Computed values

Crystal  Symmetry  System  Theory  Result
ordered Mg0.5Zn0.5O  #164  uniaxial strain ε = +1% along [0001]  PET-OMat-S (machine-learned potential)  mean phonon thermal conductivity κph at a temperature of 300 K 4.997 W m-1 K-1; κL perpendicular to c at 300 K 5.465 W m-1 K-1; phonon thermal conductivity along the c-axis at 300 K 4.059 W m-1 K-1; orientation-averaged phonon thermal conductivity at 300 K for isotopically pure material 5.071 W m-1 K-1
ScGaN2  R-3m  -2% uniaxial strain along [0001]  PET-OMat-S+D3(BJ) (machine-learned potential)  mean phonon thermal conductivity κph at a temperature of 300 K 13.15 W m-1 K-1; κL perpendicular to c at 300 K 13.74 W m-1 K-1; phonon thermal conductivity along the c-axis at 300 K 11.97 W m-1 K-1; orientation-averaged phonon thermal conductivity at 300 K for isotopically pure material 13.24 W m-1 K-1
CdCN2  R-3m  -  r2SCAN  mean phonon thermal conductivity κph at a temperature of 300 K 7.346 W m-1 K-1; phonon thermal conductivity along the c-axis at 300 K 9.223 W m-1 K-1; orientation-averaged phonon thermal conductivity at 300 K for isotopically pure material 7.413 W m-1 K-1
Cu2BaO2  #141  -  PET-OMat-S (machine-learned potential)  mean phonon thermal conductivity κph at a temperature of 300 K 2.446 W m-1 K-1; κL perpendicular to c at 300 K 2.735 W m-1 K-1; phonon thermal conductivity along the c-axis at 300 K 1.868 W m-1 K-1; orientation-averaged phonon thermal conductivity at 300 K for isotopically pure material 2.459 W m-1 K-1